Calculated properties

## Y5MgSe6 [C2/m]
r2SCAN meta-GGA results
L* value: 76
CIELAB red-green coordinate a*: 4
CIELAB yellow-blue coordinate b*: 56
CIELAB chroma C*: 57

## TiRuAs [P-62m, #189]
r2SCAN meta-GGA results
L* value: 79
CIELAB red-green coordinate a*: -2
CIELAB yellow-blue coordinate b*: 3
CIELAB chroma C*: 4

## VCo2Ga3 [P4/mmm, #123]
r2SCAN meta-GGA results
L* value: 79
CIELAB red-green coordinate a*: 3
CIELAB yellow-blue coordinate b*: 6
CIELAB chroma C*: 7

## La3AuN [Cmcm, #63]
r2SCAN+rVV10 results
L* value: 75
CIELAB red-green coordinate a*: -2
CIELAB yellow-blue coordinate b*: 12
CIELAB chroma C*: 12

## WMoRh [I4mm, #107]
r2SCAN meta-GGA results
L* value: 84
CIELAB red-green coordinate a*: 0.00
CIELAB yellow-blue coordinate b*: 0.00
CIELAB chroma C*: 0.00

## Ca3Rh4Ge4 [Immm, #71]
r2SCAN meta-GGA results
L* value: 80
CIELAB red-green coordinate a*: 0.00
CIELAB yellow-blue coordinate b*: 3
CIELAB chroma C*: 3

## PtAu5Zn8 [I-4, #82]
r2SCAN meta-GGA results
L* value: 92
CIELAB red-green coordinate a*: 1
CIELAB yellow-blue coordinate b*: 3
CIELAB chroma C*: 3

## TiTa2W2Mo4 [C2/m, #12]
r2SCAN meta-GGA results
L* value: 80
CIELAB red-green coordinate a*: 1
CIELAB yellow-blue coordinate b*: 1
CIELAB chroma C*: 2